First-principles data

Y6Ge2Te3S in C2/m by r2SCAN+rVV10 -> minimum Y–Ge interatomic distance 2.81 Å, minimum Y–S interatomic distance 2.85 Å, minimum Y–Te interatomic distance 3.10 Å